According to r2SCANh, Pt31GeS32 (Cm) has a unit cell volume (128 atoms) of 2390 Å³.
According to HSE06+D3, ZnCuAgSiTe$_{4}$ (I$\bar{4}$) has a unit cell volume (Z = 2) of 430.7 Å³.
According to DFT (PBE), AlScP$_{2}$ (P3m1) has a unit cell volume (Z = 1) of 94.12 Å³.
At the r2SCAN+rVV10 level, Pt$_{3}$Rb$_{2}$Te$_{4}$ (P6$_{3}$/mmc) shows a unit cell volume (Z = 2) of 603.4 Å³ and a volume per atom of 33.52 Å³.
At the r2SCAN meta-GGA level, SnInCo$_{2}$Fe$_{2}$Ti$_{2}$ (R$\bar{3}$m) shows a unit cell volume (hexagonal axes) of 340.3 Å³, a number of formula units Z of 3 and a volume per atom of 14.18 Å³.
According to r2SCAN meta-GGA, Pt$_{3}$Ca$_{2}$O$_{8}$ (R$\bar{3}$m) has a unit cell volume (hexagonal axes, 39 atoms) of 515.2 Å³.
According to r2SCAN meta-GGA, Sc3InN2 (P63/mmc) has a unit cell volume of 181.7 Å³ and a number of formula units Z of 2.
According to r2SCAN meta-GGA, Cu$_{2}$S (P4$_{3}$2$_{1}$2) has a unit cell volume (Z = 4) of 174.7 Å³ and a volume per atom of 14.56 Å³.